Crystal  Symmetry  Method  Remark  Total magnetic moment [μB per formula unit]
trigonal sodium thiochromite (NaCrS2)  P-3m1  HSEsol  other calculations of this phase find no net moment  3.0
cubic Pt3CuBe4  Im-3m  MS2  -  0.00
ThI2Br2  I-4  r2SCAN+rVV10  -  0.00
monoclinic NbMoSeS2  P21/m  r²SCAN  -  0.00